Computed values

tetragonal CaNiBN (P4/nmm) by PBEsol => density 4.481 g/cm^3, mean nearest-neighbour (NN) spacing 1.825 Å, a-axis length 3.481 Å, cell length c 7.559 Å, mean bond length between the Ca site and its 13 nearest neighbours 2.777 Å; vs experiment: density 4.309 g/cm³ (tetragonal, from X-ray cell), a = 3.536 Å (tetragonal)
rhombohedral Na2Sr(SO4)2 (R-3m) by r2SCAN => density 3.42 g/cm^3, energy above the convex hull of competing phases 17 meV/atom, cohesive energy (E_coh) 4.67 eV per atom
tetragonal ScNi2Ge2 (I4/mmm) by r2SCAN => density 6.87 g/cm^3, energy above the convex hull of competing phases 35 meV/atom, cohesive energy (E_coh) 4.81 eV per atom, total DOS at the Fermi energy 0.72 per eV per atom
orthorhombic Ba4O(IO6)(OH) (Amm2) by r2SCAN+rVV10 => density 5.83 g/cm^3, energy above the convex hull of competing phases 56 meV/atom, cohesive energy (E_coh) 4.70 eV per atom
hexagonal Na2LiSn (P63/mmc) by r2SCAN => density 2.64 g/cm^3, energy above the convex hull of competing phases 74 meV/atom, cohesive energy (E_coh) 1.97 eV per atom, total DOS at the Fermi energy 0.76 per eV per atom
monoclinic KTaS5 (P21) by r2SCAN+rVV10 => density 3.89 g/cm^3, cohesive energy (E_coh) 4.33 eV per atom
orthorhombic ScSCl (Pmmn) by r2SCAN+D4 => density 2.68 g/cm^3, energy above the convex hull of competing phases -2 meV/atom
trigonal MgAl2Ge2 (P-3m1) by r2SCAN => density 3.78 g/cm^3, cohesive energy (E_coh) 3.46 eV per atom, total DOS at the Fermi energy 0.091 per eV per atom
orthorhombic K2PdAs (Cmcm) by PBEsol => density 3.97 g/cm^3, total DOS at the Fermi energy 0.68 per eV per atom
monoclinic RbNaCd3O4 (Cm) by r2SCAN => density 5.52 g/cm^3, cohesive energy (E_coh) 3.10 eV per atom
hexagonal Os6GaB3 (P-6m2) by r2SCAN => density 17.43 g/cm^3, energy above the convex hull of competing phases 60 meV/atom, cohesive energy (E_coh) 7.15 eV per atom, total DOS at the Fermi energy 0.27 per eV per atom
tetragonal NaMgBi (P4/nmm) by r2SCAN+rVV10 => density 4.99 g/cm^3, cohesive energy (E_coh) 2.35 eV per atom
scheelite-type thallium perrhenate by PBE => density 6.33 g/cm^3, energy above the convex hull of competing phases -271 meV/atom, cohesive energy (E_coh) 5.32 eV per atom; vs experiment: TlReO4 (phase not stated): density 6.89 g/cm³
K2NaBP2 (Immm) by r2SCAN => density 1.74 g/cm^3, energy above the convex hull of competing phases 40 meV/atom, cohesive energy (E_coh) 3.12 eV per atom
rhombohedral Fe4Co3Al (R-3m) by r2SCAN => density 7.69 g/cm^3, energy above the convex hull of competing phases 34 meV/atom, cohesive energy (E_coh) 4.78 eV per atom, total DOS at the Fermi energy 0.32 per eV per atom
Na2CeO3 (C2/m) by r2SCAN => density 4.55 g/cm^3, cohesive energy (E_coh) 5.11 eV per atom
cubic LuYCo4 (F-43m) by r2SCAN => density 9.23 g/cm^3, energy above the convex hull of competing phases 30 meV/atom, cohesive energy (E_coh) 4.70 eV per atom, total DOS at the Fermi energy 1.05 per eV per atom
rhombohedral YF3 (yttrium fluoride) (R-3c) by r2SCAN => density 2.94 g/cm^3; vs experiment: YF3 (Pnma): density 5.069 g/cm³
orthorhombic K2ZnSn (Cmcm) by r2SCAN+rVV10 => density 3.15 g/cm^3, energy above the convex hull of competing phases -12 meV/atom, cohesive energy (E_coh) 1.99 eV per atom
CaBi (P63/mmc) by r2SCAN => density 6.20 g/cm^3, cohesive energy (E_coh) 2.95 eV per atom, total DOS at the Fermi energy 0.656 per eV per atom
Na2WO4 (Fd-3m) by r2SCAN+rVV10 => density 5.29 g/cm^3, energy above the convex hull of competing phases -73 meV/atom, cohesive energy (E_coh) 5.51 eV per atom
UPtGe (P63/mmc) by r2SCAN => density 13.62 g/cm^3, energy above the convex hull of competing phases 16 meV/atom, cohesive energy (E_coh) 5.86 eV per atom, total DOS at the Fermi energy 0.74 per eV per atom
zinc-blende aluminum arsenide by r2SCAN => density 3.70 g/cm^3, energy above the convex hull of competing phases -626 meV/atom, cohesive energy (E_coh) 3.86 eV per atom; vs experiment: density 3.732 g/cm³ (sphalerite, 293 K, X-ray density), cohesive energy 178 kcal/mol (four-coordinate structure)
hexagonal CuSb (P63/mmc) by PBEsol => density 8.17 g/cm^3, total DOS at the Fermi energy 0.46 per eV per atom